formula	space group	experiment	method	high-frequency dielectric constant (HSE06)
2H-MoSe2	P63/mmc	electronic permittivity 17.1 (2H, in the basal plane, infrared reflectivity)	HSE06, on the structure from r2SCAN+rVV10	12.56
GeVO4	I41md	-	HSE06, on the structure from r2SCAN+U	5.54
Li4Ni3Sn3Sb2O16	Cm	-	HSE06, on the structure from r2SCAN+U	3.71
Sr2OTe	P4/nmm	-	HSE06, on the structure from HSEsol	4.69